| compound | symmetry | theory | result |
|---|---|---|---|
| CuGa | Pnma, no. 62 | r2SCAN meta-GGA | Bader volume averaged over Cu sites 13.3 Å^3; Bader volume averaged over Ga sites 14.7 Å^3 |
| Fe14O15 | P-1, no. 2 | r²SCAN+U | Bader volume averaged over Fe sites 9.0 Å^3; Bader volume averaged over O sites 11.7 Å^3 |
| Cu4AgZn5 | P4/mmm | r2SCAN meta-GGA | Bader volume averaged over Cu sites 12.8 Å^3; Bader volume averaged over Ag sites 17.4 Å^3; Bader volume averaged over Zn sites 12.4 Å^3 |
| ordered BaIn2Ga1.5Al0.5 | P-4m2, no. 115 | r2SCAN meta-GGA | Bader volume averaged over Ba sites 28.3 Å^3; Bader volume averaged over In sites 28.2 Å^3; Bader volume averaged over Ga sites 24.5 Å^3; Bader volume averaged over Al sites 20.5 Å^3 |